DFT results

Compound, Symmetry, Method, Result
monoclinic Na3MnPu2Te6 (sodium manganese plutonium telluride), "C2/m, #12", r2SCAN+rVV10, E above hull 30 meV/atom; E_coh 3.57 eV atom⁻¹; density of states at the Fermi level 0.49 per eV per atom; unrenormalised electronic heat capacity coefficient 13.9 mJ/(mol K²); ρ 6.24 g/cm^3; SOC-corrected formation energy -1.119 eV atom⁻¹
cubic intermetallic Sc2AgGa, "Fm-3m, #225", r2SCAN meta-GGA, E above hull 17 meV/atom; E_coh 3.94 eV atom⁻¹; density of states at the Fermi level 0.55 per eV per atom; unrenormalised electronic heat capacity coefficient 5.16 mJ/(mol K²); ρ 5.72 g/cm^3
tetragonal Y2ScGaC (yttrium scandium gallium carbide), "P4/mmm, #123", r2SCAN meta-GGA, E above hull 19 meV/atom; E_coh 5.19 eV atom⁻¹; density of states at the Fermi level 0.13 per eV per atom; unrenormalised electronic heat capacity coefficient 1.50 mJ/(mol K²); ρ 4.77 g/cm^3
Hf3CoRhCuAl3, P-6, r2SCAN meta-GGA, E above hull 2 meV/atom; E_coh 5.52 eV atom⁻¹; density of states at the Fermi level 0.22 per eV per atom; unrenormalised electronic heat capacity coefficient 4.68 mJ/(mol K²); ρ 9.67 g/cm^3; SOC-corrected formation energy -0.638 eV atom⁻¹
monoclinic Ti2MoC2 (titanium molybdenum carbide), "C2/m, #12", r2SCAN meta-GGA, E above hull 126 meV/atom; E_coh 6.70 eV atom⁻¹; density of states at the Fermi level 0.51 per eV per atom; unrenormalised electronic heat capacity coefficient 6.05 mJ/(mol K²); ρ 6.06 g/cm^3
cubic intermetallic ZrPdCuAl, "F-43m, #216", r2SCAN meta-GGA, E above hull 14 meV/atom; E_coh 4.94 eV atom⁻¹; density of states at the Fermi level 0.36 per eV per atom; unrenormalised electronic heat capacity coefficient 3.44 mJ/(mol K²); ρ 7.57 g/cm^3
rhombohedral intermetallic Mg8Ag6Sn, "R-3, #148", r2SCAN meta-GGA, E above hull 115 meV/atom; E_coh 2.38 eV atom⁻¹; density of states at the Fermi level 0.36 per eV per atom; unrenormalised electronic heat capacity coefficient 12.6 mJ/(mol K²); ρ 5.07 g/cm^3; SOC-corrected formation energy -0.107 eV atom⁻¹
orthorhombic intermetallic Pd2Ag5Al, "Pbam, #55", r2SCAN meta-GGA, E above hull 100 meV/atom; E_coh 3.48 eV atom⁻¹; density of states at the Fermi level 0.30 per eV per atom; unrenormalised electronic heat capacity coefficient 5.68 mJ/(mol K²); ρ 9.95 g/cm^3
tetragonal intermetallic Pu4Fe3Al16, "P4/mmm, #123", r2SCAN meta-GGA, E above hull 19 meV/atom; E_coh 4.02 eV atom⁻¹; density of states at the Fermi level 0.54 per eV per atom; unrenormalised electronic heat capacity coefficient 29.2 mJ/(mol K²); ρ 6.41 g/cm^3; SOC-corrected formation energy -0.357 eV atom⁻¹
cubic Ni3FeSe4 (nickel iron selenide), "P-43m, #215", r2SCAN meta-GGA, E above hull 37 meV/atom; E_coh 3.92 eV atom⁻¹; density of states at the Fermi level 0.53 per eV per atom; unrenormalised electronic heat capacity coefficient 9.92 mJ/(mol K²); ρ 5.86 g/cm^3
YNiAu, C2/m, r2SCAN meta-GGA, E above hull 65 meV/atom; E_coh 4.68 eV atom⁻¹; density of states at the Fermi level 0.68 per eV per atom; unrenormalised electronic heat capacity coefficient 4.83 mJ/(mol K²); ρ 10.2 g/cm^3; SOC-corrected formation energy -0.635 eV atom⁻¹
Y5SnSe5, C2/m, r2SCAN+rVV10, E above hull 11 meV/atom; E_coh 5.45 eV atom⁻¹; density of states at the Fermi level 0.20 per eV per atom; unrenormalised electronic heat capacity coefficient 5.1 mJ/(mol K²); ρ 5.36 g/cm^3; SOC-corrected formation energy -1.932 eV atom⁻¹